DFT results

monoclinic intermetallic Ag2Au3Ga2 (space group C2/m, monoclinic); r2SCAN; reflectance (450 nm) 70 %; reflectance (550 nm) 74 %; reflectance (633 nm) 76 %; reflectance (650 nm) 76 %
tetragonal intermetallic ZrPd9Sn2 (space group P4/mmm, tetragonal); r2SCAN; reflectance (450 nm) 58 %; reflectance (550 nm) 65 %; reflectance (633 nm) 60 %; reflectance (650 nm) 60 %